eta-Ni3Ti, (10-11)-oriented surface, nonmagnetic calculation by r2SCAN => surface energy per unit area 2.68 J m-2
CdGeN2 (I-42d), (110) surface, 5.2 Å film by PBEsol+D3(BJ) (remark: doubtful: it includes the strain energy of another functional's geometry) => surface energy per unit area 1.98 J m-2
RhAl3 (P63/mmc), (0001) surface, 15.5 Å film by WC (remark: doubtful: it includes the strain energy of another functional's geometry) => surface energy per unit area 1.54 J m-2
Ti3Cu3S8 (R-3m, rhombohedral), (01-12)-oriented surface by r2SCAN => surface energy per unit area 0.44 J m-2
IrSr6Ba8 (R-3, rhombohedral), (11-20)-oriented surface, 11.4 Å slab by mBEEF (remark: doubtful: it includes the strain energy of another functional's geometry) => surface energy per unit area 0.33 J m-2
TlRh2Lu (Fm-3m, cubic), (111)-oriented surface by r2SCAN => surface energy per unit area 1.65 J m-2
CuAg (P4/nmm, tetragonal), (100)-oriented surface, 8.5 Å slab by EAM (force field) => surface energy per unit area 1.16 J m-2
In2AgCa3 (P4/mmm, tetragonal), (110)-oriented surface, 13.1 Å slab by rev-vdW-DF2 (remark: doubtful: it includes the strain energy of another functional's geometry) => surface energy per unit area 0.74 J m-2
MgAgP (F-43m), (211) surface by r2SCAN => surface energy per unit area 0.88 J m-2
InScTm (P63/mmc, hexagonal), (0001)-oriented surface by r2SCAN => surface energy per unit area 1.26 J m-2
uzonite (As4S5), (110)-oriented surface by r²SCAN+rVV10 => surface energy per unit area 0.17 J m-2
Mg3Sc6O (R-3m, rhombohedral), (0001)-oriented surface by r2SCAN => surface energy per unit area 1.09 J m-2